Calculated properties

Formula  Space group  Theory  Surface energy [J m-2]
TiNb2 (01-14)  P-3m1  r2SCAN+rVV10  2.33